First-principles data

crystal	symmetry	method	remark	result
RuAg$_{3}$F$_{8}$	C222, No. 21	r2SCAN	has imaginary modes	wavenumber of the most imaginary phonon mode -20 cm-1
Ti$_{2}$CoSe$_{4}$	C2/m, No. 12	r2SCAN	has imaginary modes	wavenumber of the most imaginary phonon mode -91 cm-1; max. phonon frequency 323 cm-1
cesium tetrabromogallate	Pnma, No. 62	r2SCAN+rVV10	has imaginary modes	wavenumber of the most imaginary phonon mode -13 cm-1; max. phonon frequency 301 cm-1; ω$_{LO}$,max at Γ 301 cm-1
ZrInMnS$_{3}$	Cmcm, No. 63	r2SCAN	has imaginary modes	wavenumber of the most imaginary phonon mode -23 cm-1; max. phonon frequency 341 cm-1
potassium sulphide	P6$_{3}$/mmc, No. 194	r2SCAN+rVV10	has imaginary modes	wavenumber of the most imaginary phonon mode -44 cm-1; max. phonon frequency 273 cm-1; ω$_{LO}$,max at Γ 273 cm-1
RbAcSnS4	P21/m	r2SCAN+rVV10	has imaginary modes	wavenumber of the most imaginary phonon mode -60 cm-1; max. phonon frequency 401 cm-1; ω$_{LO}$,max at Γ 401 cm-1
ZnAgLaF$_{6}$	P4$_{2}$nm, No. 102	r2SCAN	has imaginary modes	wavenumber of the most imaginary phonon mode -39 cm-1; max. phonon frequency 498 cm-1
SnTiO$_{3}$	I4/m, No. 87	r2SCAN+rVV10	has imaginary modes	wavenumber of the most imaginary phonon mode -45 cm-1; max. phonon frequency 835 cm-1